Simulation summary

Cr replacing Ga in BaGa2Si2O8 (space group C2/c, #15) (8f (0.13, 0.43, 0.89), growth conditions giving the lowest defect formation energy) was studied in r2SCAN with HSE06 band edges, where its formation energy with Fermi level in mid gap equals 1.15 eV.
Within r2SCAN+rVV10 with HSE06 band edges, Ge on As's site in orthorhombic SiAs2 (space group Pbam) (site 4h at 0.1 0.61 0.5, in the growth that favours it most) is found to have a formation energy with Fermi level in mid gap of 0.64 eV.
N replacing O in LiNb3O8 (space group Cmcm, #63) (Wyckoff 4c, x = 0, y = 0.79, z = 0.25, in the chemical potential limit that most favors the defect) was studied in r2SCAN with HSE06 band edges, where its formation energy with Fermi level in mid gap equals 2.70 eV.
A native Sc interstitial in CdSc2Se4 (space group Fd-3m, #227) (at the allowed chemical potentials that minimize its formation energy) was studied in r2SCAN+rVV10 with HSE06 band edges (remark: further charges may be stable), where its formation energy with Fermi level in mid gap equals 0.52 eV.